Calculated properties

r²SCAN gives tetragonal strontium manganese ruthenium phosphide (SrMnRuP2) (space group I-4m2) an E_hull of 100 meV/atom, an E_coh of 4.54 eV/atom, a density of states at the Fermi level of 0.45 per eV per atom, an unrenormalized Sommerfeld coefficient γ_0 of 5.35 mJ/(mol K²) and a D_calc of 5.54 g/cm^3.

r²SCAN predicts that NpOS (space group P4/nmm) has an E_hull of 0.0 meV/atom, an E_coh of 6.23 eV/atom, a density of states at the Fermi level of 0.05 per eV per atom, an unrenormalized Sommerfeld coefficient γ_0 of 0.33 mJ/(mol K²), a D_calc of 9.65 g/cm^3 and a formation enthalpy with spin-orbit coupling of -2.838 eV/atom. Measurements on NpOS (P4/nmm) find a density of 9.71 g/cm³ (tetragonal).

r²SCAN gives tetragonal Ti3NiGa2 intermetallic (space group P4/mmm) an E_hull of 72 meV/atom, an E_coh of 4.52 eV/atom, a density of states at the Fermi level of 0.68 per eV per atom, an unrenormalized Sommerfeld coefficient γ_0 of 9.54 mJ/(mol K²) and a D_calc of 6.41 g/cm^3.

r²SCAN predicts that tetragonal hafnium iron boride (Hf2FeB2) (space group P4/mbm) has an E_hull of 70 meV/atom, an E_coh of 6.60 eV/atom, a density of states at the Fermi level of 0.32 per eV per atom, an unrenormalized Sommerfeld coefficient γ_0 of 3.80 mJ/(mol K²), a D_calc of 11.83 g/cm^3 and a formation enthalpy with spin-orbit coupling of -0.654 eV/atom.

r²SCAN predicts that hexagonal NbTiCP (space group P-6m2) has an E_hull of 0.0 meV/atom, an E_coh of 6.58 eV/atom, a density of states at the Fermi level of 0.22 per eV per atom, an unrenormalized Sommerfeld coefficient γ_0 of 2.12 mJ/(mol K²) and a D_calc of 5.84 g/cm^3.

r²SCAN gives tetragonal TaNb14Fe intermetallic (space group P4/mmm) an E_hull of 31 meV/atom, an E_coh of 6.40 eV/atom, a density of states at the Fermi level of 1.17 per eV per atom, an unrenormalized Sommerfeld coefficient γ_0 of 44.0 mJ/(mol K²), a D_calc of 9.06 g/cm^3 and a formation enthalpy with spin-orbit coupling of 0.019 eV/atom.

r²SCAN predicts that La2Pd3Si3 (space group Pmmn) has an E_hull of 0.0 meV/atom, an E_coh of 5.25 eV/atom, a density of states at the Fermi level of 0.57 per eV per atom, an unrenormalized Sommerfeld coefficient γ_0 of 10.80 mJ/(mol K²) and a D_calc of 7.14 g/cm^3.

r²SCAN predicts that orthorhombic TaIrZn2 intermetallic (space group Pmmn) has an E_hull of 54 meV/atom, an E_coh of 4.85 eV/atom, a density of states at the Fermi level of 0.32 per eV per atom, an unrenormalized Sommerfeld coefficient γ_0 of 2.96 mJ/(mol K²), a D_calc of 13.7 g/cm^3 and a formation enthalpy with spin-orbit coupling of -0.349 eV/atom.

r²SCAN gives monoclinic ZnInGa4 intermetallic (space group C2/m) an E_hull of 95 meV/atom, an E_coh of 2.45 eV/atom, a density of states at the Fermi level of 0.36 per eV per atom, an unrenormalized Sommerfeld coefficient γ_0 of 5.10 mJ/(mol K²) and a D_calc of 6.56 g/cm^3.

r²SCAN predicts that W3Mo (space group Fm-3m) has an E_hull of 2 meV/atom, an E_coh of 7.39 eV/atom, a density of states at the Fermi level of 0.45 per eV per atom, an unrenormalized Sommerfeld coefficient γ_0 of 4.28 mJ/(mol K²), a D_calc of 16.97 g/cm^3 and a formation enthalpy with spin-orbit coupling of 0.007 eV/atom.

r²SCAN predicts that monoclinic Hf2Mn7 intermetallic (space group C2/m) has an E_hull of 58 meV/atom, an E_coh of 3.99 eV/atom, a density of states at the Fermi level of 0.82 per eV per atom, an unrenormalized Sommerfeld coefficient γ_0 of 17.37 mJ/(mol K²), a D_calc of 9.06 g/cm^3 and a formation enthalpy with spin-orbit coupling of -0.072 eV/atom.

r²SCAN predicts that TiNb4Mo3 (space group Pmmm) has an E_hull of 22 meV/atom, an E_coh of 6.00 eV/atom, a density of states at the Fermi level of 0.94 per eV per atom, an unrenormalized Sommerfeld coefficient γ_0 of 17.76 mJ/(mol K²) and a D_calc of 8.72 g/cm^3.

r²SCAN gives Sc2TiInN (space group P4/mmm) an E_hull of 29 meV/atom, an E_coh of 5.14 eV/atom, a density of states at the Fermi level of 0.42 per eV per atom, an unrenormalized Sommerfeld coefficient γ_0 of 4.90 mJ/(mol K²) and a D_calc of 5.30 g/cm^3.

r²SCAN gives monoclinic Ba2Sr2Ga3 intermetallic (space group C2/m) an E_hull of 90 meV/atom, an E_coh of 2.66 eV/atom, a density of states at the Fermi level of 0.59 per eV per atom, an unrenormalized Sommerfeld coefficient γ_0 of 9.80 mJ/(mol K²) and a D_calc of 4.32 g/cm^3.

r²SCAN+rVV10 predicts that tetragonal Ba2SrBi2 intermetallic (space group P4/mbm) has an E_hull of 86 meV/atom, an E_coh of 3.37 eV/atom, a density of states at the Fermi level of 0.08 per eV per atom, an unrenormalized Sommerfeld coefficient γ_0 of 0.95 mJ/(mol K²), a D_calc of 6.22 g/cm^3 and a formation enthalpy with spin-orbit coupling of -1.075 eV/atom.

r²SCAN predicts that orthorhombic Y6ZnIn5 intermetallic (space group Cmmm) has an E_hull of 28 meV/atom, an E_coh of 3.76 eV/atom, a density of states at the Fermi level of 0.47 per eV per atom, an unrenormalized Sommerfeld coefficient γ_0 of 13.3 mJ/(mol K²) and a D_calc of 6.29 g/cm^3.

r²SCAN predicts that orthorhombic SrCaPd10 intermetallic (space group Pmmm) has an E_hull of 7 meV/atom, an E_coh of 4.12 eV/atom, a density of states at the Fermi level of 0.88 per eV per atom, an unrenormalized Sommerfeld coefficient γ_0 of 24.8 mJ/(mol K²) and a D_calc of 9.05 g/cm^3.

r²SCAN gives monoclinic zinc manganese nitride (ZnMnN) (space group Cm) an E_hull of 132 meV/atom, an E_coh of 3.42 eV/atom, a density of states at the Fermi level of 0.37 per eV per atom, an unrenormalized Sommerfeld coefficient γ_0 of 2.64 mJ/(mol K²) and a D_calc of 6.29 g/cm^3.

r²SCAN gives orthorhombic Mg5Au2Bi2 intermetallic (space group Cmce) an E_hull of 68 meV/atom, an E_coh of 2.60 eV/atom, a density of states at the Fermi level of 0.32 per eV per atom, an unrenormalized Sommerfeld coefficient γ_0 of 6.84 mJ/(mol K²), a D_calc of 7.53 g/cm^3 and a formation enthalpy with spin-orbit coupling of -0.389 eV/atom.

r²SCAN gives tetragonal lithium lead osmium oxide (LiPb2OsO6) (space group I4/m) an E_hull of 0.0 meV/atom, an E_coh of 4.60 eV/atom, a density of states at the Fermi level of 0.21 per eV per atom, an unrenormalized Sommerfeld coefficient γ_0 of 4.9 mJ/(mol K²), a D_calc of 9.49 g/cm^3 and a formation enthalpy with spin-orbit coupling of -1.296 eV/atom.

r²SCAN predicts that tetragonal Nd2Cu2Cd intermetallic (space group P4/mbm) has an E_hull of 12 meV/atom, a density of states at the Fermi level of 0.87 per eV per atom, an unrenormalized Sommerfeld coefficient γ_0 of 10.25 mJ/(mol K²) and a D_calc of 7.71 g/cm^3.

r²SCAN gives rhombohedral Na2N2F (space group R-3m) an E_hull of 20 meV/atom, an E_coh of 3.77 eV/atom, a density of states at the Fermi level of 0.32 per eV per atom, an unrenormalized Sommerfeld coefficient γ_0 of 3.80 mJ/(mol K²) and a D_calc of 2.40 g/cm^3.

r²SCAN predicts that hexagonal TiCuAl intermetallic (space group P-62m) has an E_hull of 64 meV/atom, an E_coh of 4.39 eV/atom, a density of states at the Fermi level of 0.69 per eV per atom, an unrenormalized Sommerfeld coefficient γ_0 of 4.86 mJ/(mol K²) and a D_calc of 5.31 g/cm^3.

r²SCAN+rVV10 gives monoclinic nickel cobalt telluride (Ni3CoTe8) (space group C2/m) an E_hull of 0.0 meV/atom, an E_coh of 3.55 eV/atom, a density of states at the Fermi level of 0.43 per eV per atom, an unrenormalized Sommerfeld coefficient γ_0 of 12.2 mJ/(mol K²), a D_calc of 7.65 g/cm^3 and a formation enthalpy with spin-orbit coupling of -0.233 eV/atom.